| Crystal | Space group | Case | observed | Theory | Result |
|---|---|---|---|---|---|
| strontium manganese gallium germanide (SrMn₂GaGe) | #107 | - | - | r²SCAN | D_calc 5.49 g/cm³; energy relative to competing phases 30 meV per atom; E_coh 3.41 eV atom⁻¹; N(E_F) 0.44 per eV per atom |
| ordered AsSe₀.₅S₀.₅ | #7 | - | - | r2SCAN+rVV10 | D_calc 4.13 g/cm³; energy relative to competing phases 25 meV per atom; E_coh 3.09 eV atom⁻¹ |
| Zr2Be2S | P-6m2 | - | - | r²SCAN | D_calc 5.02 g/cm³; energy relative to competing phases -12 meV per atom; E_coh 5.28 eV atom⁻¹; N(E_F) 0.63 per eV per atom |
| rocksalt ZrSe | #225 | - | - | r²SCAN | D_calc 6.89 g/cm³; E_coh 5.27 eV atom⁻¹; N(E_F) 0.77 per eV per atom |
| cotunnite-type ThS₂ | - | - | density 7.3 g/cm³ (pycnometry), cohesive energy 6.15 eV per atom (heats of formation) | r²SCAN | D_calc 7.24 g/cm³; energy relative to competing phases 13 meV per atom; E_coh 6.25 eV atom⁻¹ |
| strontium chromium oxide (SrCr₃O₄) | #223 | - | - | r2SCAN+U | D_calc 5.28 g/cm³ |
| lanthanum rhodium silicide (LaRh₃Si₂) | #191 | - | - | r²SCAN | D_calc 8.40 g/cm³; E_coh 6.01 eV atom⁻¹; N(E_F) 0.23 per eV per atom |
| CsCl-type CaHg | Pm-3m | - | - | PBE | D_calc 7.29 g/cm³; energy relative to competing phases -87 meV per atom; E_coh 1.61 eV atom⁻¹; N(E_F) 0.60 per eV per atom |
| titanium tantalum oxide (TiTaO₄) | #65 | - | - | r2SCAN+U | D_calc 7.07 g/cm³ |
| lithium thallium manganese fluoride (LiTlMnF₆) | #149 | - | - | r2SCAN+U | D_calc 5.54 g/cm³; energy relative to competing phases 57 meV per atom |
| YOBr | #139 | - | - | r2SCAN+D4 | D_calc 4.40 g/cm³; energy relative to competing phases 18 meV per atom |
| A15 Ti₃Hg | - | - | - | r2SCAN+rVV10 | D_calc 8.36 g/cm³; energy relative to competing phases -68 meV per atom; E_coh 4.04 eV atom⁻¹; N(E_F) 0.83 per eV per atom |
| NaPF₆ | #132 | - | NaPF6 (cubic, Fm-3m): density 2.505 g/cm³ | r²SCAN | D_calc 3.02 g/cm³; energy relative to competing phases 24 meV per atom; E_coh 4.15 eV atom⁻¹ |
| iron molybdenum oxide (FeMoO₄) | #119 | - | FeMoO4 (β (MnMoO4 type, monoclinic), C2/m): density 4.368 g/cm³ (X-ray density) | r2SCAN+U | D_calc 2.26 g/cm³; energy relative to competing phases 88 meV per atom |
| Ba2LaPt2 | P-3m1 | - | - | r2SCAN+rVV10 | D_calc 7.24 g/cm³; energy relative to competing phases 37 meV per atom; E_coh 5.04 eV atom⁻¹; N(E_F) 0.70 per eV per atom |
| americium molybdenum silicide (Am₂Mo₃Si₄) | #14 | - | - | r²SCAN | D_calc 9.60 g/cm³; energy relative to competing phases 5 meV per atom; E_coh 4.96 eV atom⁻¹; N(E_F) 0.49 per eV per atom |
| Nd₂Sb₃Te | #99 | - | - | r2SCAN+rVV10 | D_calc 7.35 g/cm³; energy relative to competing phases 87 meV per atom; N(E_F) 0.51 per eV per atom |
| Ti-V-Au compound Ti₂VAu | #225 | - | - | r²SCAN | D_calc 8.83 g/cm³; energy relative to competing phases 127 meV per atom; E_coh 4.55 eV atom⁻¹; N(E_F) 1.26 per eV per atom |
| Li-Ra-Pt-Al compound LiRaPt₂Al₂ | #164 | - | - | r2SCAN+rVV10 | D_calc 8.86 g/cm³; energy relative to competing phases 16 meV per atom; E_coh 4.67 eV atom⁻¹; N(E_F) 0.38 per eV per atom |
| niobium oxide (Nb₂O₅) | #5 | - | Nb2O5 (phase not stated): density 4.47 g/cm³ (given as specific gravity) | PBEsol | D_calc 4.62 g/cm³ |
| LiIn₂PS₂ | #119 | - | - | r2SCAN+rVV10 | D_calc 3.92 g/cm³; energy relative to competing phases 13 meV per atom; E_coh 3.62 eV atom⁻¹ |
| cobalt iodide (CoI₂) | #137 | - | CoI2 (P-3m1): density 5.68 g/cm³ (288 to 298 K), cohesive energy 2.52 eV per atom (heats of formation) | r2SCAN+rVV10 | D_calc 5.02 g/cm³; energy relative to competing phases -94 meV per atom; E_coh 2.89 eV atom⁻¹ |
| Ce-Mn-Fe compound Ce₂MnFe₃ | #166 | - | - | r²SCAN | D_calc 8.24 g/cm³; energy relative to competing phases 48 meV per atom; E_coh 4.15 eV atom⁻¹; N(E_F) 1.35 per eV per atom |
| lithium copper iron oxide (LiCu₂FeO₄) | #15 | - | - | r²SCAN | D_calc 5.55 g/cm³; E_coh 4.45 eV atom⁻¹ |
| wurtzite MgS | #186 | - | MgS (Fm-3m): cohesive energy 4 eV per atom (from formation heats); MgS (cubic, Fm-3m): density 2.68 g/cm³ (298 K) | r2SCAN+rVV10 | D_calc 2.08 g/cm³; energy relative to competing phases 49 meV per atom; E_coh 4.10 eV atom⁻¹ |
| Sr-Zn compound SrZn₅ | #191 | - | a = 5.549, c = 4.283 Å (D2d) | PBEsol | D_calc 6.463 g/cm³; mean nearest-neighbor separation 2.698 Å; lattice constant a 5.424 Å; unit cell dimension c 4.180 Å; mean radius of the first coordination shell around the zinc site 2.645 Å |
| tin sulfide (SnS₂) | #166 | - | SnS2 (P-3m1): density 4.5 g/cm³ (288 to 298 K), cohesive energy 3.49 eV per atom (heats of formation) | r2SCAN+rVV10 | D_calc 4.34 g/cm³; energy relative to competing phases -84 meV per atom; E_coh 3.73 eV atom⁻¹ |
| lithium antimonide (Li₃Sb) | #225 | +1.6% uniaxial strain along [110] | unstrained Li3Sb (β, Fm-3m): density 3.34 g/cm³ (X-ray density) | PBEsol | D_calc 3.428 g/cm³; mean nearest-neighbor separation 2.810 Å; minimum distance from Sb to its nearest neighbors 2.810 Å; first-shell Sb bond distance (max.) 2.831 Å; mean strain normal to the load axis -0.288 % |
| Rb6I3Cl | R-3c | - | - | r2SCAN+rVV10 | D_calc 3.12 g/cm³; E_coh 2.44 eV atom⁻¹ |
| rubidium sodium cadmium selenide (RbNaCdSe₂) | #66 | - | - | r2SCAN+rVV10 | D_calc 4.29 g/cm³; energy relative to competing phases 1 meV per atom; E_coh 2.87 eV atom⁻¹ |
| RbFeZnP2 | Cccm | - | - | r²SCAN | D_calc 4.08 g/cm³; E_coh 3.23 eV atom⁻¹ |
| W2NiC2 | I4/mmm | - | - | r²SCAN | D_calc 13.77 g/cm³; energy relative to competing phases 298 meV per atom; E_coh 7.01 eV atom⁻¹; N(E_F) 0.52 per eV per atom |